r2SCAN+U run on BaCo₂V₂O₈ (barium cobalt vanadate) (I4₁/acd), at 300 K finished: κL,a = 2.0 W/(m K), phonon thermal conductivity along b = 2.0 W/(m K), c-axis phonon thermal conductivity kph = 3.8 W/(m K)
r2SCANh run on BaW2O6 (C2/m) finished: calculated min. direct gap = 2.41 eV, theoretical density = 7.37 g/cm^3, energy relative to competing phases = 66 meV atom⁻¹
r2SCAN+SOC run on TiPtAu (P4/nmm) finished: N(E) within ~0.2 eV of EF = 0.398 states/eV per atom
vdW-DF-cx run on MgCdCo2O4 (Cmmm) (remark: doubtful: it includes the strain energy of another functional's geometry) finished: ΔHf = -1.27 eV atom⁻¹
r²SCAN run on ordered Rb₀.₇₅K₀.₂₅O₂ (I4̄2m) finished: ΔHf = -0.89 eV atom⁻¹
r²SCAN run on MgSi(BO₃)₂ (R3̄), at 300 K finished: frequency ω at which the normalized cumulative κL reaches 50% = 161 cm⁻¹, frequency ω at which the normalized cumulative κL reaches 90% = 343 cm⁻¹
vdW-DF2 run on MoIr₃ (Cmcm) finished: N(E) within ~0.4 eV of EF = 0.652 states/eV per atom
r²SCAN run on Y₄AgIn (P4/mmm) finished: ε2^inter(0.5 eV) = 48, ε2^inter(0.75 eV) = 35, ε2^inter(1 eV) = 32, ε2^inter(1.25 eV) = 22, ε2^inter(1.5 eV) = 18, ε2^inter(2 eV) = 13